{"formula": "hexagonal germanium dioxide", "case": "pair made of an Al-for-Ge substitution and H in an interstitial position", "xc": "DFT-HSE06", "binding energy (positive if they attract) (between neutral defects) [eV]": 4.99}
{"formula": "rutile titanium dioxide", "case": "pair made of a Ga-for-Ti substitution and an O vacancy", "xc": "DFT-HSE06", "remark": "sensitive to the host's soft mode", "binding energy (positive if they attract) (Fermi level at the host's own trapped hole's level) [eV]": 0.27, "binding energy (positive if they attract) (Fermi level at mid-gap) [eV]": 0.29, "binding energy (positive if they attract) (Fermi level at the host's own trapped electron's level) [eV]": 0.07, "binding energy (positive if they attract) (between neutral defects) [eV]": 3.05}